First-principles data

Within GAM, Na4LiInO4 (C2) (remark: doubtful: it includes the strain energy of another functional's geometry) is found to have a Li₅InO₄–Na₅InO₄ mixing energy (C2/m endmembers as reference) of 29.58 meV/atom.